Calculated properties

[r²SCAN] Ru5W [Amm2, orthorhombic]: absorption cross section per unit volume of a small sphere in water from 400 to 700 nm = 6.6 μm²/μm³, absorption cross section per unit volume of a small sphere in water from 700 to 1350 nm = 3.0 μm²/μm³
[r2SCAN+rVV10 with HSE06 band edges] interface between Au(001) and SnO2(110): E_c − E_F at the interface = 0.03 eV [experimental value: Au on SnO2: Schottky barrier for electrons = 0.98 eV (298 K, photoresponse)]
[r²SCAN] NiRhSn4 [P4/mmm], (201) surface, no spin: surface energy γ = 0.81 J m⁻²
[r2SCAN+rVV10] Cu3(SeO3)2F2 [C2/m]: average on-site force constant of Cu = 227 N/m, average on-site force constant of Se = 491 N/m, average on-site force constant of O = 250 N/m, average on-site force constant of F = 85 N/m